At the PBE0 level, N-site S adjacent to a N vacancy defect in AlN (remark: S_N–v_N(+4) may not be converged) shows a binding energy (positive = bound) for S_N¹⁺ + Vac_N³⁺ ⇌ (S_N-Vac_N)⁴⁺ of -1.25 eV.

At the PBE0 level, Ca on Hf's site next to S on O's site in monoclinic HfO2 (P21/c) shows a binding energy (positive = bound) for Ca_Hf²⁻ + S_O⁴⁺ ⇌ (Ca_Hf-S_O)²⁺ of 2.74 eV, a binding energy (positive = bound) for Ca_Hf²⁻ + S_O²⁺ ⇌ (Ca_Hf-S_O)⁰ of 1.76 eV and a binding energy (positive = bound) for Ca_Hf²⁻ + S_O⁰ ⇌ (Ca_Hf-S_O)²⁻ of 0.38 eV.

At the HSE06 hybrid DFT level, substitutional B adjacent to the C self-interstitial in C (#227) shows a binding energy (positive = bound) for B_C¹⁻ + C_i¹⁺ + h⁺ ⇌ (B_C-C_i)¹⁺ of 2.84 eV, a binding energy (positive = bound) for B_C¹⁻ + C_i¹⁺ ⇌ (B_C-C_i)⁰ of 1.64 eV, a binding energy (positive = bound) for B_C¹⁻ + C_i⁰ ⇌ (B_C-C_i)¹⁻ of 0.35 eV and a binding energy (positive = bound) for B_C¹⁻ + C_i¹⁻ ⇌ (B_C-C_i)²⁻ of -0.50 eV.

At the HSE06 hybrid DFT level, Si-site B adjacent to Si-site Ge in β-Si3N4 shows a binding energy (positive = bound) for B_Si⁰ + Ge_Si⁰ ⇌ (B_Si-Ge_Si)⁰ of 0.16 eV and a binding energy (positive = bound) for B_Si¹⁻ + Ge_Si⁰ ⇌ (B_Si-Ge_Si)¹⁻ of 0.12 eV.

At the PBE0 level, Si-site Mg adjacent to O-site N in alpha-quartz SiO2 (#154) (remark: Mg_Si–N_O can rearrange into a lower defect) shows a binding energy (positive = bound) for Mg_Si¹⁻ + N_O⁰ ⇌ (Mg_Si-N_O)¹⁻ of 1.47 eV and a binding energy (positive = bound) for Mg_Si²⁻ + N_O⁰ ⇌ (Mg_Si-N_O)²⁻ of -0.24 eV.

At the HSE06 hybrid DFT level, La on Al's site next to a vacancy of Al in α-Al2O3 (R-3c) (remark: La_Al–v_Al(+2) can rearrange into a lower defect; the host may rearrange around La_Al–v_Al(+2); La_Al–v_Al can rearrange into a lower defect; the host may rearrange around v_Al(+1); v_Al can rearrange into a lower defect) shows a binding energy (positive = bound) for La_Al¹⁺ + Vac_Al¹⁺ ⇌ (La_Al-Vac_Al)²⁺ of 1.72 eV.

At the r2SCAN meta-GGA level, F on O's site next to a vacancy of Y in cubic Y2O3 (Ia-3) (remark: the host may rearrange around F_O–v_Y(+2); the host may rearrange around v_Y(+1)) shows a binding energy (positive = bound) for F_O¹⁺ + Vac_Y¹⁺ ⇌ (F_O-Vac_Y)²⁺ of 0.62 eV.

At the HSE06 hybrid DFT level, Zr-site Ge adjacent to Zr-site La in monoclinic ZrO2 (#14) shows a binding energy (positive = bound) for Ge_Zr⁰ + La_Zr⁰ ⇌ (Ge_Zr-La_Zr)⁰ of 0.98 eV, a binding energy (positive = bound) for Ge_Zr⁰ + La_Zr¹⁻ ⇌ (Ge_Zr-La_Zr)¹⁻ of 0.59 eV and a binding energy (positive = bound) for Ge_Zr²⁻ + La_Zr¹⁻ ⇌ (Ge_Zr-La_Zr)³⁻ of -0.14 eV.

According to HSE06 hybrid DFT, Sn-site Al adjacent to Sn-site Ga in rutile SnO2 (#136) has a binding energy (positive = bound) for E_F = E_v + E_g/2 of -0.29 eV and a binding energy (positive = bound) for n-type limit, E_F = E_c of -0.40 eV.

At the r2SCAN meta-GGA level, Ca-site La adjacent to Ca-site Y in fluorite CaF2 (remark: the host may rearrange around La_Ca–Y_Ca(0); the host may rearrange around La_Ca(-1)) shows a binding energy (positive = bound) for La_Ca¹⁻ + Y_Ca¹⁺ ⇌ (La_Ca-Y_Ca)⁰ of 1.00 eV.

According to r2SCAN meta-GGA, Sn-site K adjacent to Sn-site Y in romarchite (SnO) has a binding energy (positive = bound) for K_Sn¹⁻ + Y_Sn¹⁺ ⇌ (K_Sn-Y_Sn)⁰ of 0.27 eV.

According to r2SCAN meta-GGA, Zn-site Al adjacent to a Ga vacancy defect in InGaZnO4 (#10) (alloy with ordered site occupancy) (remark: Al_Zn–v_Ga(-2) can rearrange into a lower defect; Al_Zn–v_Ga can rearrange into a lower defect; v_Ga can rearrange into a lower defect) has a binding energy (positive = bound) for Al_Zn¹⁺ + Vac_Ga³⁻ ⇌ (Al_Zn-Vac_Ga)²⁻ of 1.39 eV.